Within DFT (PBEsol), Ru2Nb2GeSi (space group No. 26) is found to have a unit cell volume of 178.4 Å³ and a number of formula units Z of 2. MgZr2Pt (space group P4mm) was studied in r2SCAN meta-GGA, where its unit-cell volume (4 atoms) equals 80.64 Å³. Ba5Te4S (space group No. 71) was studied in r²SCAN+rVV10, where its volume of the conventional unit cell equals 820.0 Å³ and its number of formula units Z equals 2. Within AM05, WCoCu (space group I4mm) is found to have a cell volume of 73.56 Å³ and a number of atoms in the cell of 6. Sn2Cu2Ce (space group No. 139) was studied in HSE06 hybrid DFT, where its volume of the conventional unit cell equals 215.5 Å³ and its number of formula units Z equals 2. Within optB88-vdW, Zn2BaP2 (space group No. 139) is found to have a cell volume V of 214.4 Å³, a number of formula units Z of 2 and a volume per atom of 21.44 Å³. Within PET-OMAD-S (machine-learned potential), Sn2LaKSe6 (space group No. 123) is found to have a unit cell volume (Z = 1) of 290.6 Å³. Within r2SCAN meta-GGA, Ga2WTi2 (space group No. 127) is found to have a cell volume V (Z = 2) of 155.7 Å³ and a volume per atom of 15.57 Å³. Within r2SCAN meta-GGA, NiFeMn2N (space group No. 123) is found to have a cell volume of 57.85 Å³ and a number of atoms in the cell of 5. Li8Pt (space group No. 139) was studied in SOGGA11, where its cell volume V equals 263.7 Å³ and its number of atoms in the cell equals 18. Within r2SCAN meta-GGA, NiMnAs (space group No. 62) is found to have a unit cell volume of 166.3 Å³ and a number of formula units Z of 4. Within DFT (PBEsol), Hg3SSeTe (space group No. 44) is found to have a conventional cell volume (12 atoms) of 353.0 Å³ and a volume per atom of 29.42 Å³. RbNaY2O4 (space group P-6m2) was studied in r2SCAN meta-GGA, where its cell volume V equals 124.2 Å³ and its number of formula units Z equals 1. Within DFT-LDA, silicon diselenide (space group No. 72) (remark: doubtful: it relaxed to a cell whose proportions differ from the given one's by over 8%) is found to have a volume of the conventional unit cell of 311.4 Å³, a number of formula units Z of 4 and a volume per atom of 25.95 Å³. AgGe2Te3 (space group No. 71) was studied in r²SCAN+rVV10, where its unit cell volume (12 atoms) equals 302.0 Å³. Within DFT (PBEsol), RhRbTe2 (space group No. 166) is found to have a volume of the conventional unit cell (hexagonal axes) of 342.3 Å³ and a number of formula units Z of 3. hexagonal sodium bismuthide (space group No. 194) was studied in r2SCAN meta-GGA, where its volume of the unit cell (Z = 2) equals 245.8 Å³. In2BiSb (space group P4mm) was studied in r2SCAN meta-GGA (remark: doubtful: it relaxed to a cell whose proportions differ from the given one's by over 8%), where its unit-cell volume (Z = 1) equals 123.4 Å³. Within DFT (PBEsol), Al6P5As (space group P-4m2) is found to have a volume of the conventional unit cell (Z = 1) of 249.9 Å³ and a volume per atom of 20.82 Å³. Ta2HfC3 (space group No. 12) was studied in SevenNet-l3i5 (machine-learned potential), where its volume of the unit cell (Z = 4) equals 279.3 Å³. Within r²SCAN+rVV10, NaNpPo2 (space group R-3m) is found to have a unit cell volume (hexagonal axes, 12 atoms) of 419.4 Å³. MoCrO3 (space group No. 148) was studied in r²SCAN+U, where its unit cell volume (hexagonal axes, 30 atoms) equals 324.3 Å³. Within rev-vdW-DF2, rock-salt PbTe (space group Fm-3m) is found to have a unit cell volume of 276.9 Å³ and a number of atoms in the cell of 8. Within r2SCAN meta-GGA, Ta3C2 (space group R-3m) is found to have a volume of the unit cell (hexagonal axes, 15 atoms) of 190.7 Å³.